DFT results

Zn$_2$SbBF$_4$ (space group Pna2$_1$) by r2SCAN+rVV10 → volume of the unit cell 561.9 Å³, number of atoms in the cell 32
ordered TiPtAgIn$_{0.5}$Al$_{0.5}$ (space group P$\bar{4}$m2) by PBEsol → volume of the conventional unit cell (8 atoms) 128.7 Å³
SrRhCoAs2 (space group I-4m2) by LDA → volume of the conventional unit cell (10 atoms) 180.9 Å³
Si$_5$C (space group Imm2) by GFN1-xTB (tight binding) → volume of the conventional unit cell (Z = 2) 213.2 Å³
NaSnP (space group Pnma) by r2SCAN+rVV10 → conventional cell volume (12 atoms) 297.5 Å³, volume per atom 24.79 Å³
V$_3$Zn$_4$ (space group P6/mmm) by r2SCAN+SOC → volume of the unit cell 99.09 Å³, number of atoms in the cell 7
bct Fe$_3$B by r²SCAN → volume of the unit cell (Z = 8) 316.2 Å³, volume per atom 9.880 Å³
Mg$_3$S$_2$Se (space group Immm) by r2SCAN+D3(BJ) → unit cell volume 218.3 Å³, number of atoms in the cell 12
Y$_3$AsS$_2$ (space group Immm) by r2SCAN+rVV10 → unit cell volume (Z = 2) 265.2 Å³
L12 LaSn3 (space group Pm-3m) by SevenNet-l3i5 (machine-learned potential) → unit cell volume 111.5 Å³, number of formula units Z 1, volume per atom 27.87 Å³
CsScO$_2$ (space group P2$_1$/m) by r²SCAN → cell volume V 345.3 Å³, number of formula units Z 4
Bi$_4$S$_3$OCl$_4$ (space group P3m1) by rVV10 → volume of the unit cell (12 atoms) 327.6 Å³, volume per atom 27.30 Å³
Na3InP2 (space group I-42d) by r²SCAN → conventional cell volume (24 atoms) 553.9 Å³
SrAuIn2Ge (space group I4mm) by PET-OMat-S (machine-learned potential) → unit-cell volume 253.5 Å³, number of atoms in the cell 10, volume per atom 25.35 Å³
Y$_2$GeO$_5$ (space group C2/c) by PBEsol → cell volume V 891.1 Å³, number of formula units Z 8
Ba$_5$Sb$_2$OSe (space group P4/mmm) by MS-B86bl → unit cell volume (Z = 1) 342.6 Å³
ordered Sc$_{0.6}$Al$_{0.4}$N (space group C2/m) by r²SCAN → conventional cell volume 205.8 Å³, number of atoms in the cell 20, volume per atom 10.29 Å³
PtCu (space group C2/m) by r²SCAN → cell volume 162.7 Å³, number of atoms in the cell 12, volume per atom 13.56 Å³
HgSnS$_2$ (space group R$\bar{3}$m) by r2SCAN+rVV10+SOC → unit cell volume (hexagonal axes) 530.9 Å³, number of atoms in the cell 24, volume per atom 22.12 Å³
ZrInSe (space group P4/nmm) by LDA → unit-cell volume 124.0 Å³, number of atoms in the cell 6
ThMnPN (space group P4/nmm) by r²SCAN → unit cell volume (8 atoms) 144.2 Å³, volume per atom 18.02 Å³
HfSiC$_2$ (space group P3m1) by MACE-MPA-0 (machine-learned potential) → cell volume (8 atoms) 105.6 Å³, volume per atom 13.21 Å³
Na$_2$SrPt$_3$H$_9$ (space group P$\bar{3}$m1) by r²SCAN → cell volume 150.2 Å³, number of formula units Z 1
GeSi7 (space group Amm2) by r²SCAN → unit cell volume (16 atoms) 327.1 Å³, volume per atom 20.44 Å³